Computed values

stannite ZnCu2GeTe4
functional: CHGNet 0.3.0 (machine-learned potential)
unit cell volume (16 atoms): 448.2 Å³

NaCl-type uranium monobismuthide
functional: HISS
unit cell volume (8 atoms): 282.3 Å³

HfSnGe2O8 in Cmmm
functional: r²SCAN
unit cell volume (Z = 2): 259.6 Å³

YHOSe in P21/m, No. 11
functional: MACE-MPA-0 (machine-learned potential)
unit cell volume: 137.5 Å³
number of formula units Z: 2

La2Cd in Cmcm, No. 63
functional: HSE06
unit cell volume: 403.2 Å³
number of atoms in the cell: 12

GaP in I4mm
functional: HSE06
unit cell volume: 72.00 Å³
number of formula units Z: 2
volume per atom: 18.00 Å³

NiAs-type scandium monotelluride
functional: LDA
unit cell volume (4 atoms): 95.79 Å³
volume per atom: 23.95 Å³

AgLi2F4 in Cmmm, No. 65
functional: GGA-PBEsol
unit cell volume (14 atoms): 171.1 Å³

Cd2AsCl in P3m1, No. 156
functional: GGA-PBEsol
unit cell volume: 114.0 Å³
number of atoms in the cell: 4
volume per atom: 28.49 Å³

K2SbO5P in P4/nmm, No. 129
functional: r²SCAN
unit cell volume (18 atoms): 304.9 Å³

Pb8Te in I4/mmm
functional: r²SCAN
unit cell volume: 561.8 Å³
number of formula units Z: 2

B4Ge in R-3m
functional: revPBE
unit cell volume (hexagonal axes, Z = 9): 446.5 Å³

D03 GaFe3
functional: r²SCAN
unit cell volume: 194.6 Å³
number of atoms in the cell: 16

ScCu3Rb2F12 in P1, No. 1
functional: r²SCAN
unit cell volume: 523.8 Å³
number of formula units Z: 2

NbTiZr2N4 in P4mm, No. 99
functional: r²SCAN
unit cell volume (8 atoms): 89.35 Å³

Al5Fe3 in P4/mmm, No. 123
functional: PET-OMat-S (machine-learned potential)
unit cell volume: 100.2 Å³
number of atoms in the cell: 8

FeCr3Mo2 in R-3m, No. 166
functional: LDA
unit cell volume (hexagonal axes, 18 atoms): 218.5 Å³

ZnMgGe2As4 in Pc, No. 7
functional: HSE06
unit cell volume: 380.8 Å³
number of formula units Z: 2
volume per atom: 23.80 Å³

BeIr2Si in Fm-3m, No. 225
functional: r²SCAN
unit cell volume: 189.1 Å³
number of formula units Z: 4
volume per atom: 11.82 Å³

CuBaSi in Immm, No. 71
functional: r²SCAN
unit cell volume: 320.3 Å³
number of atoms in the cell: 12

MoSSe in P-6m2, No. 187
functional: PET-MAD-S 1.6+D3(BJ) (machine-learned potential)
unit cell volume: 114.8 Å³
number of atoms in the cell: 6

NiCo5Ge3 in Pnma, No. 62
functional: r²SCAN
unit cell volume (Z = 4): 411.1 Å³
volume per atom: 11.42 Å³

Mn2FeNi in P4/mmm
functional: r²SCAN
unit cell volume (Z = 1): 51.40 Å³

ordered AlAs0.5Sb0.5 in P-4m2, No. 115
functional: GGA-PBEsol
unit cell volume (4 atoms): 103.5 Å³